According to PET-OMat-S (machine-learned potential), Pd2Au [Cmcm] has a cell volume V (12 atoms) of 193.8 Å³.
At the HSE06 hybrid DFT level, ordered La2Cu4GeSb0.5P2.5 [Fmm2] shows a unit cell volume of 1424 Å³ and a number of atoms in the cell of 80.
At the r2SCAN+rVV10 level, AgMgGaSe3 [Cm] shows a volume of the unit cell (12 atoms) of 300.8 Å³ and a volume per atom of 25.07 Å³.
According to r2SCAN+rVV10, Tl2PaPuSe4 [P2/m] has a unit cell volume (Z = 1) of 236.6 Å³.
According to HSE06 hybrid DFT, Tl3Na6SbAs2O12 [I222] has a cell volume of 786.1 Å³, a number of atoms in the cell of 48 and a volume per atom of 16.38 Å³.
According to DFT (PBEsol), PdAg [Pmmn] has a unit cell volume of 62.03 Å³ and a number of formula units Z of 2.
At the LAK level, CrRuFeGa [F-43m] shows a conventional cell volume of 214.9 Å³ and a number of atoms in the cell of 16.
At the DFT-LDA level, orthorhombic TiNiSi [Pnma] shows a cell volume (Z = 4) of 148.9 Å³ and a volume per atom of 12.40 Å³.
According to DFT (PBEsol), Cu4ZrSnO6 [Cm] has a unit cell volume of 299.2 Å³, a number of formula units Z of 2 and a volume per atom of 12.47 Å³.
According to SG4, V2Cu [Fmmm] has a volume of the unit cell (12 atoms) of 149.4 Å³ and a volume per atom of 12.45 Å³.
At the MACE-MPA-0 (machine-learned potential) level, ZrTiN2 [Pmmn] shows a volume of the conventional unit cell of 88.02 Å³ and a number of formula units Z of 2.
According to DFT (PBEsol), B1 titanium monoxide has a cell volume V of 75.80 Å³, a number of formula units Z of 4 and a volume per atom of 9.475 Å³.
According to r2SCAN meta-GGA, HfZr2C2N [P3m1] has a volume of the conventional unit cell of 75.53 Å³, a number of formula units Z of 1 and a volume per atom of 12.59 Å³.
According to r2SCAN meta-GGA, Na2CoTe2F [P-3m1] has a unit cell volume (12 atoms) of 241.8 Å³.
At the r2SCAN+rVV10 level, Rb2HfSI4 [P4/mmm] shows a volume of the conventional unit cell (8 atoms) of 325.2 Å³.
According to DFT (PBEsol), MgFe2O4 [Fd-3m] (remark: not the ground state) has a cell volume V (Z = 8) of 592.4 Å³ and a volume per atom of 10.58 Å³.